Q: What does DFT (r2SCAN) give for Sc5Sn2As (I4/mcm)?
A: The elastic stiffness C11 is 135 GPa, the elastic stiffness C12 is 32.7 GPa, the elastic stiffness C13 is 64.8 GPa, the elastic stiffness C33 is 76.1 GPa, the elastic stiffness C44 is 47.4 GPa and the elastic stiffness C66 is 46.1 GPa.

Task: estimate the DFT (r2SCAN) result for RuPd4 (I4/m).
Answer: elastic stiffness C16 -31.7 GPa

Q: What does DFT (r2SCAN) give for AgMg2WO6 (P1)?
A: The elastic stiffness C11 is 243 GPa, the elastic stiffness C12 is 110 GPa, the elastic stiffness C13 is 83.5 GPa, the elastic stiffness C22 is 207 GPa, the elastic stiffness C23 is 79.2 GPa and the elastic stiffness C33 is 210 GPa.

Task: estimate the DFT (r2SCAN) result for AgPdF6 (Cc).
Answer: elastic stiffness C44 30.2 GPa, elastic stiffness C55 14.9 GPa, elastic stiffness C66 13.5 GPa, elastic stiffness C15 6.6 GPa, elastic stiffness C25 -6.7 GPa and elastic stiffness C35 3.6 GPa

Task: estimate the DFT (r2SCAN) result for HoNi4P2 (P42/mnm).
Answer: elastic stiffness C11 267 GPa, elastic stiffness C12 134 GPa, elastic stiffness C13 145 GPa, elastic stiffness C33 295 GPa, elastic stiffness C44 102 GPa and elastic stiffness C66 95.3 GPa

Task: estimate the DFT (r2SCAN) result for Sr2NiPtAl4 (Amm2).
Answer: elastic stiffness C44 28.4 GPa, elastic stiffness C55 31.7 GPa and elastic stiffness C66 67.6 GPa

Task: estimate the DFT (r2SCAN) result for Ag2VO3F (P2_1/c).
Answer: elastic stiffness C44 26.0 GPa, elastic stiffness C55 16.2 GPa, elastic stiffness C66 15.3 GPa, elastic stiffness C15 10.4 GPa, elastic stiffness C25 5.8 GPa and elastic stiffness C35 5.5 GPa

Task: estimate the r2SCAN+rVV10 and r2SCAN result for Cd3SeS2 (Fdd2).
Answer: elastic stiffness C11 86.0 GPa, elastic stiffness C12 39.4 GPa, elastic stiffness C13 54.5 GPa, elastic stiffness C22 86.2 GPa, elastic stiffness C23 54.5 GPa and elastic stiffness C33 70.8 GPa

Task: estimate the DFT (r2SCAN) result for ThRh2 (P6_3/mmc).
Answer: elastic stiffness C11 213 GPa, elastic stiffness C12 171 GPa, elastic stiffness C13 103 GPa, elastic stiffness C33 228 GPa and elastic stiffness C44 30.0 GPa

Q: What does DFT (r2SCAN) give for ErNi2P2 (I4/mmm)?
A: The elastic stiffness C11 is 290 GPa, the elastic stiffness C12 is 74.3 GPa, the elastic stiffness C13 is 118 GPa, the elastic stiffness C33 is 273 GPa, the elastic stiffness C44 is 115 GPa and the elastic stiffness C66 is 64.3 GPa.

Q: What does DFT (r2SCAN) give for ErS (Fm-3m)?
A: The elastic stiffness C11 is 270 GPa, the elastic stiffness C12 is 29.7 GPa and the elastic stiffness C44 is 25.7 GPa.

Task: estimate the DFT (r2SCAN) result for Li8GeO6 (P6_3cm).
Answer: elastic stiffness C11 153 GPa, elastic stiffness C12 46.9 GPa, elastic stiffness C13 46.5 GPa, elastic stiffness C33 148 GPa and elastic stiffness C44 63.5 GPa